First-principles data

Calculations on Ni4Co4N [I4/mmm, #139] with DFT (PBEsol) yield a magnetization M of 0.8 μB per atom.